Calculations on Ca6AuIn2 (P42/mnm) with DFT (r2SCAN) yield a mean Bader atomic volume of calcium of 18.2 Å^3, a mean Bader atomic volume of gold of 38.8 Å^3 and a mean Bader atomic volume of indium of 66.2 Å^3.

Calculations on Ti6AlAs2 (P-62m) with DFT (r2SCAN) yield a mean Bader atomic volume of titanium of 12.7 Å^3, a mean Bader atomic volume of aluminum of 21.7 Å^3 and a mean Bader atomic volume of arsenic of 24.4 Å^3.

Calculations on Zr2Cu2GeSiP2 (P-4m2) with DFT (r2SCAN) yield a mean Bader atomic volume of zirconium of 13.5 Å^3, a mean Bader atomic volume of copper of 11.3 Å^3, a mean Bader atomic volume of germanium of 18.8 Å^3, a mean Bader atomic volume of silicon of 17.6 Å^3 and a mean Bader atomic volume of phosphorus of 18.8 Å^3.

With r2SCAN+rVV10, we obtain for C12H24S4 (P21) a mean Bader atomic volume of carbon of 8.6 Å^3, a mean Bader atomic volume of hydrogen of 6.6 Å^3 and a mean Bader atomic volume of sulfur of 26.8 Å^3.

With DFT (r2SCAN), we obtain for Mg4In2Sn3 (P-1) a mean Bader atomic volume of magnesium of 8.3 Å^3, a mean Bader atomic volume of indium of 34.4 Å^3 and a mean Bader atomic volume of tin of 37.2 Å^3.

With DFT (r2SCAN), we obtain for Rb2LiRhF6 (R-3m) a mean Bader atomic volume of rubidium of 23.0 Å^3, a mean Bader atomic volume of lithium of 3.0 Å^3, a mean Bader atomic volume of rhodium of 11.6 Å^3 and a mean Bader atomic volume of fluorine of 13.8 Å^3.

With DFT (r2SCAN), we obtain for Li5AgCl6 (C2/m) a mean Bader atomic volume of lithium of 3.7 Å^3, a mean Bader atomic volume of silver of 18.4 Å^3 and a mean Bader atomic volume of chlorine of 29.3 Å^3.

With DFT (r2SCAN), we obtain for YFe2Co9 (P4/mbm) a mean Bader atomic volume of yttrium of 13.9 Å^3, a mean Bader atomic volume of iron of 12.2 Å^3 and a mean Bader atomic volume of cobalt of 12.3 Å^3.

Calculations on Th2Co17 (R-3m) with DFT (r2SCAN) yield a mean Bader atomic volume of thorium of 20.0 Å^3 and a mean Bader atomic volume of cobalt of 12.0 Å^3.

Calculations on C11H17N3O3 (Pc) with r2SCAN+rVV10 yield a mean Bader atomic volume of carbon of 7.7 Å^3, a mean Bader atomic volume of hydrogen of 5.8 Å^3, a mean Bader atomic volume of oxygen of 17.2 Å^3 and a mean Bader atomic volume of nitrogen of 11.5 Å^3.

With DFT (r2SCAN), we obtain for Y3Ni3Cu (Cmcm) a mean Bader atomic volume of yttrium of 16.5 Å^3, a mean Bader atomic volume of nickel of 20.4 Å^3 and a mean Bader atomic volume of copper of 18.5 Å^3.

With r2SCAN+rVV10, we obtain for Ag3Ga3SiSe8 (P-4) a mean Bader atomic volume of silver of 22.8 Å^3, a mean Bader atomic volume of gallium of 14.6 Å^3, a mean Bader atomic volume of silicon of 8.8 Å^3 and a mean Bader atomic volume of selenium of 31.2 Å^3.

With r2SCAN+U, we obtain for Rb4NaCe3O8 (R-3m) a mean Bader atomic volume of rubidium of 24.2 Å^3, a mean Bader atomic volume of sodium of 8.9 Å^3, a mean Bader atomic volume of cerium of 17.0 Å^3 and a mean Bader atomic volume of oxygen of 16.7 Å^3.

Calculations on C6H20CuN10 (P-1) with r2SCAN+rVV10 yield a mean Bader atomic volume of copper of 10.4 Å^3, a mean Bader atomic volume of carbon of 8.0 Å^3, a mean Bader atomic volume of nitrogen of 13.3 Å^3 and a mean Bader atomic volume of hydrogen of 5.1 Å^3.

Calculations on BaAgZn3 (Fmm2) with DFT (r2SCAN) yield a mean Bader atomic volume of barium of 26.9 Å^3, a mean Bader atomic volume of silver of 25.8 Å^3 and a mean Bader atomic volume of zinc of 20.0 Å^3.

Calculations on Sr3In2Si4 (C2/m) with DFT (r2SCAN) yield a mean Bader atomic volume of strontium of 20.3 Å^3, a mean Bader atomic volume of indium of 24.7 Å^3 and a mean Bader atomic volume of silicon of 30.3 Å^3.

Calculations on Tl3PaI2Br6 (C2/m) with r2SCAN+rVV10 yield a mean Bader atomic volume of thallium of 34.4 Å^3, a mean Bader atomic volume of protactinium of 19.0 Å^3, a mean Bader atomic volume of iodine of 56.7 Å^3 and a mean Bader atomic volume of bromine of 38.1 Å^3.

Calculations on Ca5Pd6Ag (Immm) with DFT (r2SCAN) yield a mean Bader atomic volume of calcium of 13.0 Å^3, a mean Bader atomic volume of palladium of 26.3 Å^3 and a mean Bader atomic volume of silver of 20.1 Å^3.

Calculations on CsCmS2 (R-3m) with r2SCAN+rVV10 yield a mean Bader atomic volume of cesium of 35.8 Å^3, a mean atomic basin volume of curium from Bader analysis of 19.9 Å^3 and a mean Bader atomic volume of sulfur of 31.9 Å^3.

With DFT (r2SCAN), we obtain for ZrTiCuIn (P4mm) a mean Bader atomic volume of zirconium of 17.1 Å^3, a mean Bader atomic volume of titanium of 12.5 Å^3, a mean Bader atomic volume of copper of 18.3 Å^3 and a mean Bader atomic volume of indium of 24.9 Å^3.

Calculations on SrPdSi (P213) with DFT (r2SCAN) yield a mean Bader atomic volume of strontium of 20.0 Å^3, a mean Bader atomic volume of palladium of 27.8 Å^3 and a mean Bader atomic volume of silicon of 21.7 Å^3.

With r2SCAN+rVV10, we obtain for SrAu2Br8 (I422) a mean Bader atomic volume of strontium of 19.5 Å^3, a mean Bader atomic volume of gold of 21.8 Å^3 and a mean Bader atomic volume of bromine of 33.6 Å^3.

With DFT (r2SCAN), we obtain for CrPd3Pt4 (I4/mmm) a mean Bader atomic volume of chromium of 9.5 Å^3, a mean Bader atomic volume of palladium of 14.2 Å^3 and a mean Bader atomic volume of platinum of 16.8 Å^3.

Calculations on (H3O)F (Pnma) with r2SCAN+rVV10 yield a mean Bader atomic volume of oxygen of 16.4 Å^3, a mean Bader atomic volume of hydrogen of 1.2 Å^3 and a mean Bader atomic volume of fluorine of 16.2 Å^3.

With DFT (r2SCAN), we obtain for SrSF (Cmce) a mean Bader atomic volume of strontium of 17.4 Å^3, a mean Bader atomic volume of sulfur of 26.9 Å^3 and a mean Bader atomic volume of fluorine of 16.0 Å^3.

Calculations on Ti2V2Mo (C2/m) with DFT (r2SCAN) yield a mean Bader atomic volume of titanium of 12.4 Å^3, a mean Bader atomic volume of vanadium of 15.1 Å^3 and a mean Bader atomic volume of molybdenum of 21.4 Å^3.

Calculations on Y2Zr2GaSb (I4mm) with DFT (r2SCAN) yield a mean Bader atomic volume of yttrium of 18.5 Å^3, a mean Bader atomic volume of zirconium of 20.7 Å^3, a mean Bader atomic volume of gallium of 32.7 Å^3 and a mean Bader atomic volume of antimony of 38.2 Å^3.

Calculations on BaRh4O8 (R-3m) with DFT (r2SCAN) yield a mean Bader atomic volume of barium of 27.0 Å^3, a mean Bader atomic volume of rhodium of 11.9 Å^3 and a mean Bader atomic volume of oxygen of 13.1 Å^3.

Calculations on CoF2 (Pbcn) with r2SCAN+U yield a mean Bader atomic volume of cobalt of 9.2 Å^3 and a mean Bader atomic volume of fluorine of 12.7 Å^3.

Calculations on RbAl(SO4)2 (C2/m) with DFT (r2SCAN) yield a mean Bader atomic volume of rubidium of 26.0 Å^3, a mean Bader atomic volume of aluminum of 3.2 Å^3, a mean Bader atomic volume of sulfur of 3.4 Å^3 and a mean Bader atomic volume of oxygen of 15.3 Å^3.

Calculations on C14H10BrN3 (Cc) with r2SCAN+rVV10 yield a mean Bader atomic volume of carbon of 10.6 Å^3, a mean Bader atomic volume of hydrogen of 6.4 Å^3, a mean Bader atomic volume of nitrogen of 15.9 Å^3 and a mean Bader atomic volume of bromine of 38.2 Å^3.

Calculations on Sc3RhPd2Sn3 (P-62m) with DFT (r2SCAN) yield a mean Bader atomic volume of scandium of 11.4 Å^3, a mean Bader atomic volume of rhodium of 20.5 Å^3, a mean Bader atomic volume of palladium of 24.4 Å^3 and a mean Bader atomic volume of tin of 22.8 Å^3.